Simulation summary

| formula | symmetry | method | result |
|---|---|---|---|
| MgTaCu₂ | P4/mmm, no. 123 | DFT (PBEsol) | frequency of the lowest Γ-point optical mode (negative values denote imaginary frequencies) 138.7 cm-1; 300 K lattice-scattering resistivity in the basal plane 13.62 μΩ cm; phonon-limited electrical resistivity ρ_c at 300 K 28.15 μΩ cm; electron-phonon coupling parameter 0.671; electronic mean free path at T = 300 K 6.269 nm |
| LaY₂NC₂ | P3̄m1, no. 164 | r2SCAN meta-GGA | frequency of the lowest Γ-point optical mode (negative values denote imaginary frequencies) 102.3 cm-1 |